Task: estimate the hybrid DFT (HSE06) result for rhombohedral MgGa4P4S (R3m, #160).
Answer: theoretical band gap 2.10 eV

Q: What does r²SCAN with spin–orbit coupling give for p-type carriers in orthorhombic RbNaMgP2O7 (Cmc21, #36)?
A: The (S²σ/τ)_max at T = 300 K is 15 ×10¹⁰ W/(m K² s), the (S²σ/τ)_max at T = 600 K is 19 ×10¹⁰ W/(m K² s) and the (S²σ/τ)_max at T = 900 K is 21 ×10¹⁰ W/(m K² s).

Task: estimate the r²SCAN+rVV10 shifted to the HSE06 gap result for rhombohedral Rb4LaNd3Se8 (R-3m, #166).
Answer: long-wavelength refractive index 2.27, ε_inf 5.14, index of refraction at 589 nm 2.43, birefringence Δn at long wavelengths 0.123, birefringence at 589 nm 0.171 and E_onset (direct absorption, α = 1/μm) 3.17 eV

Task: estimate the hybrid DFT (HSE06) result for monoclinic MnS3O9 (Cc, #9).
Answer: ε_inf 2.43, n 1.56, birefringence δ 0.087, reflectance in the transparent region below the gap 0.048 and clamped-ion polarisability 14.7 Å³ per formula unit

Task: estimate the r²SCAN+rVV10 result for orthorhombic BaCaInN (Cmcm, #63).
Answer: formation enthalpy -0.76 eV atom⁻¹

Q: What does DFT (r2SCAN) give for tetragonal Y4ScS4 (I4/m, #87)?
A: The Y 4d electron count per atom (filled states) is 2.2, the Sc 3d electron count per atom (filled states) is 1.9, the occupied Sc 3d band center relative to the Fermi level is -2.17 eV, the S 3p electron count per atom (filled states) is 4.6 and the occupied S 3p band center relative to the Fermi level is -5.44 eV.

Q: What does hybrid DFT (HSE06) give for Rb3VTe2Se2 (Fmm2)?
A: The theoretical band gap is 1.70 eV.

Task: estimate the HSE06 with spin–orbit coupling result for p-type carriers in monoclinic BaIn2P2 (P21/m, #11).
Answer: S at carrier concentration 1e+18 cm⁻³ and T = 600 K 559 uV/K, S at carrier concentration 1e+19 cm⁻³ and T = 600 K 362 uV/K, S at carrier concentration 1e+20 cm⁻³ and T = 600 K 176 uV/K and S at carrier concentration 1e+21 cm⁻³ and T = 600 K 46 uV/K

Task: estimate the r²SCAN+rVV10 shifted to the HSE06 gap result for orthorhombic Fr2PdPo2 (Immm, #71).
Answer: theoretical excess of the optical onset over the energy gap 0.81 eV, E_onset (direct absorption, α = 10/μm) 1.78 eV and ideal solar conversion efficiency of a 0.5 micron thick PV cell without phonon-assisted absorption 11.7 %

Task: estimate the hybrid DFT (HSE06) result for a random substitutional alloy of In0.667Sc5.333WO12 (R-3, #148).
Answer: separation between the VBM and the conduction-band edge close to wave vector (0.33, 0.5, 0.05) 4.65 eV and bandgap to the lowest conduction state at the zone-edge wave vector (0, 1, 0.5) 4.76 eV

Q: What does r²SCAN+rVV10 give for triclinic C14H11ClN2OS (P-1, #2)?
A: The hole mass 2° off [110] is 2.1 mₑ and the mh at 12° to the (001) plane normal is 26 mₑ.

Task: estimate the DFT (LDA) result for orthorhombic CaMgTi4O10 (Amm2, #38) (+1% uniaxial strain along [001]).
Answer: theoretical band gap 2.77 eV

Q: What does DFT (PBEsol) give for cubic Li4HF3 (Pm-3m, #221) (+1.5% uniaxial strain along [111], other dimensions held)?
A: The electron effective mass is 1.23 mₑ.

Task: estimate the GAM result for rhombohedral Cu2AlGaO4 (R-3m, #166).
Answer: electron effective mass 0.48 mₑ

Q: What does r²SCAN+rVV10 give for Ag2CdSnSTe3 (Cm) (remark: doubtful: the gap is so narrow that the bands may be inverted)?
A: The electron effective mass is 0.07 mₑ.

Q: What does r²SCAN+U give for cobaltomenite (CoSeO3·2H2O)?
A: The second-order elastic constant C46 is -4.6 GPa.

Task: estimate the r²SCAN+rVV10 with HSE06 band edges result for orthorhombic Ca2Sn(100)/cubic CaO(100).
Answer: band offset VBM(film) − VBM(substrate) 4.23 eV and band offset CBM(film) − CBM(substrate) -0.705 eV

Q: What does DFT (r2SCAN) give for orthorhombic Ni2RhZn3 (Cmmm, #65)?
A: The second-order elastic constant C44 is 116 GPa, the second-order elastic constant C55 is 116 GPa and the second-order elastic constant C66 is 31.3 GPa.

Task: estimate the DFT (r2SCAN) result for cubic ScPt7 (Fm-3m, #225).
Answer: cell parameter a 7.923 angstrom

Q: What does r²SCAN+D4 give for trigonal Ra2N (P-3m1, #164)?
A: The magnetization M is 0.00 μ_B/atom.

Q: What does r²SCAN+rVV10 give for monoclinic LiSrYSe3 (C2/m, #12)?
A: The magnitude of the Sr quadrupole coupling constant is 22.5 MHz, the highest ν_NQR(Sr) is 3.74 MHz, the EFG tensor eigenvalue Vzz for Y is -0.64 ×10²¹ V/m² and the ηQ(Y) is 0.50.

Q: What does r²SCAN+rVV10 give for C16H15N3O (P21)?
A: The hull distance is 208 meV atom⁻¹, the cohesive energy of the solid is 5.06 eV atom⁻¹ and the calculated density is 1.40 g/cc.

Q: What does DFT (r2SCAN) give for Ti5Pd4In (Pmmm)?
A: The worst-axis resistivity scaling figure of merit ρ0 × λ is 22.2 ×10⁻¹⁶ Ω m².

Task: estimate the DFT (r2SCAN) result for orthorhombic LaNiAl4 (Cmcm, #63).
Answer: lightness (L*) 80, CIELAB a* 0.00, b* 1 and metric chroma C*ab 1

Task: estimate the DFT (r2SCAN) result for rhombohedral MgCdIn4S8 (R3m, #160).
Answer: Cd 4d electron count per atom (filled states) 10, normalized first moment of the occupied Cd 4d projected density of states about the VBM -7.42 eV, In 5s electron count per atom (filled states) 0.9, normalized first moment of the occupied In 5s projected density of states about the VBM -5.81 eV, In 5p electron count per atom (filled states) 1.5 and S 3p electron count per atom (filled states) 4.8

Task: estimate the DFT (r2SCAN) result for orthorhombic BaAuSeF (Cmme, #67).
Answer: F_vib including zero-point energy at 50 K 23 meV atom⁻¹, F_vib including zero-point energy at 100 K 15 meV atom⁻¹, F_vib including zero-point energy at 200 K -12 meV atom⁻¹, F_vib including zero-point energy at 298 K -51 meV atom⁻¹, F_vib including zero-point energy at 600 K -213 meV atom⁻¹ and F_vib including zero-point energy at 1000 K -488 meV atom⁻¹

Task: estimate the DFT (r2SCAN) result for tetragonal Ni6SiS2 (I4mm, #107).
Answer: calculated density 6.87 g/cc, E_hull (compound itself excluded from the hull) 39 meV atom⁻¹, cohesive energy of the solid 4.67 eV atom⁻¹ and DOS at EF 0.48 per eV per atom

Q: What does r²SCAN+U give for tetragonal FePaSi2O8 (I-4m2, #119)?
A: The theoretical band gap is 2.28 eV.

Q: What does DFT (r2SCAN) give for the (110) surface of ErRh3Si2 (Imma) (ending in half a plane of Rh over Si)?
A: The half the trace of the surface stress tensor (tensile positive) is 1.2 N/m.

Q: What does r²SCAN+rVV10 give for monoclinic Ba3In4Bi2 (C2/m, #12)?
A: The plasma energy is 1.29 eV, the rms electron group velocity at EF is 3.47 ×10⁵ m/s, the ρ0λ product is 111 ×10⁻¹⁶ Ω m², the min. plasma freq. is 0.95 eV, the maximum Drude plasma frequency is 1.63 eV and the ρλ product along the best axis is 72.8 ×10⁻¹⁶ Ω m².

Task: estimate the r²SCAN+U result for triclinic ZnMn2GaO6 (P1, #1) (at 300 K).
Answer: κL,a 9.3 W m-1 K-1, phonon thermal conductivity along b 9.6 W m-1 K-1 and c-axis lattice thermal conductivity 8.6 W m-1 K-1

Task: estimate the DFT (r2SCAN) result for orthorhombic Au3TaSe2Te2 (Cmm2, #35).
Answer: directionally averaged hole effective mass (harmonic mean) 0.346 mₑ